PbSn2O3 (P21/m) by PBE → unit-cell volume (12 atoms) 247.5 Å³